Simulation summary

## Sr2Pt6SiAs in R-3m
DFT-r2SCAN results
real part ε_1 of the complex permittivity for 633 nm light: 2.1
ε_2 at 633 nm: 17

## Sr3Ag2In9 in Immm, orthorhombic
DFT-r2SCAN results
remark: metallic, and in good metals electrons carry most of the heat
B/G: 1.70
v_l: 3.49 km s⁻¹
v_t: 2.00 km s⁻¹
Debye sound velocity v_D: 2.23 km s⁻¹
Debye temperature: 222 K
glass limit of κ_lat: 0.47 W/mK

## ordered Hf0.25Zr0.75O2 in P1, triclinic
DFT-r2SCAN results
energy above the convex hull: 18 meV/atom
cohesive energy E_c: 7.59 eV/atom
crystallographic density D_x: 7.09 g/cm3
energy of formation including the spin-orbit interaction: -3.738 eV/atom

## Zr3Pd3Bi4 in I-43d
DFT-r2SCAN results
theoretical smallest valence-to-conduction band separation at the same k-point: 0.86 eV
theoretical band gap in the presence of spin-orbit coupling: 0.54 eV

## LaPdP in P63/mmc, hexagonal
DFT-r2SCAN results
absorptive part of the interband relative permittivity at 3 eV: 11
absorptive part of the interband relative permittivity at 5 eV: 8.4

## Sr3Ag2Zn2Sb4 in P-3m1, trigonal
DFT-r2SCAN results
mean density of states in a window of roughly ±0.4 eV centred on E_F: 0.073 states/eV per atom

## Zn2GeSe4 in I-4, tetragonal
DFT-r2SCAN results
ε_∞: 7.18
lattice contribution to the static dielectric constant: 3.02
refr. index: 2.68
n_max − n_min: 0.016
reflectance in the transparent region below the gap: 0.208
high-frequency polarizability α_∞: 26.9 Å³ per formula unit

## GaAlBiSb in Cc, +4.5% shear strain between [001] and [010]
PET-OMat-S (machine-learned potential) results
lowest optical-branch frequency at the BZ center (negative for an imaginary mode): 42.39 1/cm